rev-vdW-DF2 run on ThSi2-type yttrium disilicide (I41/amd, #141), biaxially strained by +1.5% in the (001) plane, cell otherwise fixed finished: density of states within about 0.2 eV of the Fermi energy = 0.410 states/eV per atom, total energy per atom referenced to zero strain = 4.859 meV atom⁻¹, average in-plane stress (tensile positive) = 2.622 GPa
DFT-PBEsol run on Na2InBiBr6 (R3, #146) finished: K0 = 17 GPa
DFT (r2SCAN) run on chalcopyrite zinc silicon nitride, calculated at 300 K finished: lattice thermal conductivity along the a axis = 52 W m⁻¹ K⁻¹, lattice thermal conductivity along the b axis = 52 W m⁻¹ K⁻¹, lattice thermal conductivity κl in the c direction = 58 W m⁻¹ K⁻¹
DFT (r2SCAN) run on Cu2FeGa (P4/mmm, #123) finished: modulus of elasticity in shear = 65.0 GPa, tensile modulus = 170 GPa, Poisson's ratio σ = 0.31, mass density = 8.61 g/cm³, modulus of hydrostatic compression = 145 GPa, A^U = 0.59
DFT (r2SCAN) run on NaAl(CN2)2 (C2/m, #12), (111) surface plane finished: γ_surf = 0.3 J m-2
DFT (r2SCAN) run on Ca2NiRh2 (Immm, #71) finished: K0 = 90 GPa
DFT (r2SCAN) run on NbCuGa (P21/m, #11) finished: density of states at the Fermi level = 0.40 per eV per atom
r²SCAN+U run on Fe2P2O7·2H2O (P21/c, #14) finished: electron eff. mass (7° off the (100) normal) = 47 m₀